First-principles data

YSc2In3Te6 in C2/m by r2SCAN+rVV10 → average volume per atom 31.1 A^3/atom
MgRhCuSn in F-43m by rev-vdW-DF2 → average volume per atom 15.9 A^3/atom